First-principles data

* monoclinic thiocarbamide (P2<sub>1</sub>/c, No. 14), at 8 GPa: DFT-LDA conduction-band effective mass 0.99 mₑ
* rhombohedral cobalt zirconium hexafluoride (R-3m, No. 166): r²SCAN+U conduction-band effective mass 11.00 mₑ
* AgH3F6 (P-1): r²SCAN+rVV10 conduction-band effective mass 3.50 mₑ
* SmAlO3 (Pnma): DFT (r2SCAN) conduction-band effective mass 0.83 mₑ
* triclinic Cr<sub>2</sub>MnRbO<sub>8</sub> (P-1, No. 2): r²SCAN+U conduction-band effective mass 11.00 mₑ
* orthorhombic HgMgS<sub>2</sub> (Pmc2<sub>1</sub>, No. 26): DFT (PBEsol) conduction-band effective mass 0.16 mₑ
* HgZn3STe3 (Amm2): hybrid DFT (HSE06) conduction-band effective mass 0.11 mₑ
* orthorhombic Zr<sub>2</sub>AmAcO<sub>7</sub> (Imma, No. 74): DFT (r2SCAN) conduction-band effective mass 19.00 mₑ